Simulation summary

Al3Mg (R-3m) was studied in GGA-PBEsol, where its magnetic moment equals 0.00 μB/formula unit.
Mg2Ag3 (I4/mmm) was studied in r²SCAN+rVV10, where its total magnetic moment equals 0.00 μB/formula unit.
Within HSE06+D3, r-BS is found to have a magnetic moment of 0.00 μB/formula unit.
Hf2Sb (I4/mmm) was studied in r²SCAN, where its total spin moment per formula unit equals 0.00 μB.